First-principles data

We ran r²SCAN+rVV10 on the 119Sn Mössbauer spectrum of SnVSe4 (C2/m) and found that its Sn isomer shift relative to CaSnO$_{3}$ or SnO$_{2}$ is 1.66 mm/s, its electric quadrupole splitting at the tin nucleus is -0.23 mm/s, its main component V$_{zz}$ of the EFG tensor at Sn is 2.66 ×10²¹ V/m² and its asymmetry parameter of the electric field gradient at Sn is 0.62.
We ran DD-RSH-CAM on a silver vacancy in Ag$_{2}$GaAlTe$_{4}$ (I$\bar{4}$) (Wyckoff 2c, x = 0, y = 0.5, z = 0.25) and found that its acceptor ionization energy (0/-) is 0.05 eV and its (0/-) level's depth below the conduction band minimum is 1.92 eV.
We ran r2SCAN meta-GGA on CaIn$_{2}$Sn (P4/mmm) (remark: metallic, and in good metals electrons carry most of the heat) and found that its B/G is 2.63, its longitudinal acoustic velocity is 3.31 km/s, its transverse wave speed c$_{T}$ is 1.66 km/s, its Debye sound velocity v$_{D}$ is 1.86 km/s, its θ$_{Debye}$ is 187 K and its minimum lattice thermal conductivity is 0.42 W m⁻¹ K⁻¹.
We ran r²SCAN+U on LiMgCrF$_{6}$ (P$\bar{3}$1c) and found that its mean Li Bader volume is 2.8 Å^3, its mean Mg Bader volume is 4.6 Å^3, its mean Cr Bader volume is 7.4 Å^3 and its mean F Bader volume is 13.0 Å^3.
When SrNiSb (C2/m) is calculated with r²SCAN+rVV10, the elastic tensor component C$_{11}$ is 76.5 GPa, the elastic tensor component C$_{12}$ is 30.9 GPa, the elastic tensor component C$_{13}$ is 34.3 GPa, the elastic tensor component C$_{22}$ is 133 GPa, the elastic tensor component C$_{23}$ is 33.0 GPa and the elastic tensor component C$_{33}$ is 67.5 GPa.
We ran r²SCAN+rVV10 on C18H6Mn3O12 (P21/c) and found that its CBM effective mass is 7.70 m_0.
When MgZnTe$_{2}$ (R3m) is calculated with r²SCAN+rVV10, the electron effective mass m$_{n}$* (density of states) is 0.15 m_0, the effective density of states for electrons at room temperature is 1.5e+18 per cm³, the energy difference between the first and second conduction bands is 1.61 eV, the m$_{h}$ is 0.65 m_0, the valence-band density-of-states effective mass is 1.7 m_0 and the hole effective density of states (Nv) at room temperature is 5.4e+19 per cm³.
When CsSmHgTe3 (Cmcm) is calculated with HSE06 hybrid DFT (remark: 4f levels left out), the theoretical energy band gap is 1.7 eV.
When CaTaWO$_{6}$ (P4$_{2}$nm) is calculated with r²SCAN+U, the ⟨q$_{Bader}$⟩(Ca) is 1.62 e, the ⟨q$_{Bader}$⟩(Ta) is 3.02 e, the ⟨q$_{Bader}$⟩(W) is 2.91 e and the ⟨q$_{Bader}$⟩(O) is -1.26 e.
We ran r2SCAN meta-GGA on Sm$_{3}$Fe$_{5}$O$_{12}$ garnet and found that its Curie temperature (Tc) without the contribution of 4f moments is 586 K, its mean-field transition temperature T$_{MF}$ without 4f moments is 930 K, its θ$_{CW}$ without 4f moments is -1040 K, its spin wave stiffness D is 863 meV Å² and its exchange stiffness constant A$_{ex}$ is 7.0 pJ/m.
We ran r2SCAN meta-GGA on the (100) dihafnium silicide surface (I4/mcm) (Hf termination above Si) and found that its γ$_{surf}$ is 2.8 J m⁻².
When the ($\bar{1}$13) C$_{26}$H$_{22}$Bi$_{2}$Br$_{6}$S$_{4}$ surface (P$\bar{1}$) (H termination above H$_{2}$S) is calculated with r²SCAN+rVV10, the outward relaxation of surface H atoms relative to the slab center is -0.07 Å.
When electrons in In4As3P (P-43m) is calculated with HSE06 + spin-orbit coupling, the maximum S²σ/τ at room temperature is 0.74 ×10¹⁰ W/(m K² s), the maximum S²σ/τ at 600 K is 2.1 ×10¹⁰ W/(m K² s) and the maximum S²σ/τ at 900 K is 3.8 ×10¹⁰ W/(m K² s).
We ran r²SCAN+U on BaMn$_{2}$(PO$_{4}$)$_{2}$ (I4$_{1}$/acd) and found that its theoretical min. direct gap is 4.37 eV.
We ran PET-MAD-S 1.6 (machine-learned potential) on MgAgZn$_{2}$ (I4/mmm) and found that its bulk modulus B is 74 GPa.
When Ta$_{4}$Pt (R$\bar{3}$m) is calculated with MS1, the average volume per atom is 17 A^3/atom.
When ScN (P63/mmc) is calculated with r2SCAN meta-GGA, the magnetic moment per atom is 0.0 μB per atom.
We ran r²SCAN+rVV10 with HSE06 band edges on P6$_{3}$/m AcCl$_{3}$ (10$\bar{1}$0) with a R$\bar{3}$ NiTiO$_{3}$ (0001) overlayer and found that its VBM of NiTiO$_{3}$ relative to AcCl$_{3}$ is 0.09 eV and its CBM of NiTiO$_{3}$ relative to AcCl$_{3}$ is -2.02 eV.
When Ca$_{4}$Al$_{2}$Si$_{2}$O$_{11}$ (C2) is calculated with r2SCAN meta-GGA, the refractive index for polarisation parallel to the b-axis is 1.784, the RI for light linearly polarised in the direction θ = 80° (from z), φ = 0° (from x) is 1.785 and the RI for light linearly polarised in the direction θ = 10° (from z), φ = 180° (from x) is 1.807.
We ran r²SCAN+rVV10 with HSE06 band edges on a fluorine-for-selenium substitution in CdZnSe$_{2}$ (I$\bar{4}$2d) and found that its luminescence band width at room temperature for capture of a hole by the defect with charge -1 is 0.39 eV.
We ran r²SCAN+rVV10 on the Fm$\bar{3}$m MgO (100)/C2/m CuNbO$_{3}$ (110) interface and found that its work of separation (WoS) is 0.82 J m⁻², its shortest interatomic distance across the interface is 2.17 Å and its interface dipole Δ is -1.66 eV.
We ran r2SCAN meta-GGA on ZnSeO4 (I-4) and found that its band gap E$_{g}$ neglecting spin-orbit coupling (r2SCAN) is 3.91 eV.
When LaOSe (Cmce) is calculated with r²SCAN+rVV10, the magnetic moment per atom is 0.0 μB per atom.
When the (010) surface of In4AlP2Sb3 (Cm) (8.7 Å film) is calculated with HSE06 hybrid DFT, the surface electron affinity (EA) is 3.7 eV.